Simulation summary

formula  symmetry  case  theory  remark  result
scheelite-type VScO$_4$  -  Cl$_{\mathrm{O}}$, growth conditions most conducive to defect formation  r2SCAN with HSE06 band edges  further charges may be stable  formation energy (charge +1, Fermi level at VBM) -0.57 eV; formation energy (charge 0, Fermi level at VBM) 2.16 eV
lanthanum gadolinium oxide La$_7$GdO$_{12}$  I2$_1$2$_1$2$_1$  -  DFT (r2SCAN)  -  dE_g/dP 9.6 meV/GPa; computed derivative of the band gap with respect to ln V -1.16 eV; fractional change in magnetic moment per fractional change in volume 0.02; bulk modulus 121 GPa
Cs2InPu3O12  R-3m  -  DFT (r2SCAN)  -  electron effective mass m* 2.70 m_0
Rb$_2$CaC$_2$O$_6$  R$\bar{3}$m  -  r2SCAN + spin-orbit coupling  -  SOC-induced valence-band spin splitting 0.00 meV; coefficient α of the SOC-induced valence-band spin splitting 0.00 eV Å; conduction-band spin splitting 0.00 meV; conduction-band spin-splitting coefficient α 0.00 eV Å
Y$_3$WO$_9$B  P6$_3$  -  DFT (r2SCAN)  signs depend on the cell's orientation  e14 coefficient -0.28 C/m2; e15 coefficient 0.64 C/m2; e31 coefficient 0.23 C/m2; e33 coefficient 0.38 C/m2
copper zinc gallium oxide CuZn$_2$GaO$_4$  Pmn2$_1$  -  hybrid DFT (HSE06)  -  computed smallest valence-to-conduction band separation at the same k-point 1.67 eV
ZrSe3  Cmcm  Se 3d5/2 core level  hybrid DFT (HSE06)  -  BE relative to the VBM 53.01 eV
film of Pna2$_1$ ZnCl$_2$(010) on Pnma YCuS$_2$(100)  -  -  r2SCAN+rVV10 with HSE06 band edges  -  valence band discontinuity ΔE$_v$ (positive if higher in ZnCl$_2$) -1.87 eV; conduction band discontinuity ΔE$_c$ (positive if higher in ZnCl$_2$) 1.05 eV
Co3Pt  Pm-3m  (221) surface  DFT (r2SCAN)  -  E$_{vac}$ − E$_F$ 4.76 eV
Bi$_2$OSe$_2$  P4/nmm  -  r2SCAN+D4  -  exfoliation energy 30.2 meV Å⁻²; exfoliation energy E$_{exf}$ (dispersion term omitted) 16.36 meV Å⁻²
(O2)FeF6  P-1  -  hybrid DFT (HSE06)  -  computed smallest valence-to-conduction band separation at the same k-point 2.79 eV
Zr$_2$Co$_2$Al intermetallic  Cmmm  -  DFT (r2SCAN)  -  plasma frequency 3.09 eV; rms electron group velocity at E$_F$ 3.63 ×10⁵ m/s; resistivity–mean free path product (ρλ) 19.9 ×10⁻¹⁶ Ω m²; smallest intraband plasma frequency 1.65 eV; maximum plasma frequency 3.65 eV; ρλ product along the best axis 14.1 ×10⁻¹⁶ Ω m²
barium titanium manganese oxide Ba$_3$Ti$_2$MnO$_9$  P$\bar{3}$m1  -  DFT (PBEsol)  -  highest spin moment of any atom 2.443 μB
Al$_3$Sb$_2$Se  Immm  -  PET-OMAD-S (machine-learned potential)  -  bulk modulus K 75 GPa
Ba$_3$Au$_4$In$_4$ intermetallic  Immm  -  DFT (r2SCAN)  -  energy width ΔE of the hyperbolic window 0.00 eV; mean imaginary dielectric constant ε₂ due to interband transitions at wavelengths of 800 to 2500 nm 37
Gd$_2$Pd$_6$In intermetallic  P$\bar{3}$m1  +1.5% strain along the [0001] axis, no transverse cell relaxation  hybrid DFT (HSE06)  doubtful  DOS within ~0.2 eV of E$_F$ 0.276 states/eV per atom